First-principles data

[r2SCAN] Ac4N2SeO2 (C2/m): hole mass (harmonic mean over directions) = 0.764 m_e, highest zone-centre vibration of the computed cell = 500.3 cm⁻¹
[r2SCAN] MgTa2B6 (R-3m): formation energy = -0.66 eV per atom
[r2SCAN] ScMgIn (P63/mmc): mean Bader basin volume (Sc) = 13.8 Å³, mean Bader basin volume (Mg) = 8.1 Å³, mean Bader basin volume (In) = 44.3 Å³
[r2SCAN] Sr2PdAg3In4 (P-4m2): width of hyperbolic range = 0.00 eV, mean interband ε2 from 800 to 2500 nm = 38